Simulation summary

Compound & Symmetry & Theory & Cell volume (Z = 2) [Å³] \\
\hline
Fe5Ni4Si3 & Imm2 & HISS & 274.5 \\